Calculated properties

| Compound | Space group | System | Theory | Remark | Result |
|---|---|---|---|---|---|
| La4P3Pt4Sb | #44 | - | MACE-MPA-0 (machine-learned potential) | - | lowest zone-centre optic mode frequency (negative when imaginary) 28.85 1/cm |
| Au2Sb3 | #166 | - | r²SCAN | - | number of electrons in occupied 5d states per Au atom 9.6; barycentre of the filled part of the Au 5d band referenced to the Fermi energy -4.85 eV; number of electrons in occupied 5s states per Sb atom 1.8; barycentre of the filled part of the Sb 5s band referenced to the Fermi energy -9.21 eV; number of electrons in occupied 5p states per Sb atom 3.3; barycentre of the filled part of the Sb 5p band referenced to the Fermi energy -3.32 eV |
| La2CoPt | Amm2 | - | r²SCAN | metallic, and in good metals electrons carry most of the heat | B/G 3.26; longitudinal sound velocity vL 3.11 km/s; vt 1.45 km/s; average speed of sound 1.63 km/s; ΘD 168 K; κ_min 0.40 W/m·K |
| BiMg2Rh | #123 | - | r²SCAN | - | principal component of the electric field gradient at the magnesium site 0.93 ×10²¹ V/m²; (Vxx − Vyy)/Vzz at the Mg site 0.00; magnitude of CQ(Mg) 4.47 MHz; highest NQR transition frequency for Mg 1.34 MHz; principal component of the electric field gradient at the rhodium site 6.20 ×10²¹ V/m²; (Vxx − Vyy)/Vzz at the Rh site 0.00 |
| BaCuSnSb | Cmcm | - | r2SCAN+rVV10 | - | small-sphere absorption in water over the 400–700 nm range 20 μm²/μm³; small-sphere absorption in water over the 700–1350 nm range 6.6 μm²/μm³ |
| AuK2O4P | #11 | T = 300 K | r²SCAN | - | κL along a in a single 100 nm grain 0.66 W/m·K; intragrain lattice thermal conductivity along b for a grain size of 100 nm 1.0 W/m·K |
| Zn3FeO4 | P21 | - | r2SCAN+U | - | magnetic moment per atom 0.00 μB per atom |
| Al2S6Zn3 | #146 | - | r²SCAN | - | highest phonon frequency ω_max 482 1/cm; maximum longitudinal phonon frequency at the Gamma point 482 1/cm; arithmetic mean of the phonon frequencies 246 1/cm; Debye temperature from the first moment of the phonon density of states 471 K; largest gap in the vibrational density of states (VDOS) 45 1/cm; zero-point vibrational energy 45.7 meV/atom |
| N3WY | #15 | O_N defect, frac. coords [0.13, 0.24, 0.15], Wyckoff symbol 8f | r2SCAN with HSE06 band edges | further charges may be stable | zero-phonon transition energy for hole capture by the q = 0 defect 2.74 eV; reorganisation energy λ for hole capture by a centre of charge 0 0.33 eV; avg. phonon energy (h⁺ capture at q = 0) 85 meV; S (Huang–Rhys, lower bound) for h⁺ capture at q = 0 3.8; classical NMP hole-capture barrier (initial charge state 0) 4.47 eV; vertical emission energy for radiative hole capture by the 0 state 2.42 eV |
| CoIn | #221 | - | DFT-LDA | - | cell volume per atom 14.1 Å³ per atom |
| HfZr4S3Se7 | P3m1 | - | r2SCAN+D3(BJ) | - | lowest zone-centre optic mode frequency (negative when imaginary) 13.44 1/cm |
| Al6Ni2Y3 | #229 | - | r²SCAN | - | principal component of the electric field gradient at the yttrium site 4.15 ×10²¹ V/m²; (Vxx − Vyy)/Vzz at the Y site 0.00; principal component of the electric field gradient at the nickel site -8.02 ×10²¹ V/m²; (Vxx − Vyy)/Vzz at the Ni site 0.00; magnitude of CQ(Ni) 31.4 MHz; highest NQR transition frequency for Ni 15.7 MHz |